First-principles data

HfZnAg$_2$Te$_4$ (I$\bar{4}$) by SevenNet-l3i5 (machine-learned potential) → unit-cell volume 533.3 Å³, number of formula units Z 2, volume per atom 33.33 Å³
Sc$_4$Ga$_4$Ti$_7$GeNb$_4$Sb$_4$O$_{48}$ (Cm) by DFT (r2SCAN) → unit-cell volume 1580 Å³, number of formula units Z 2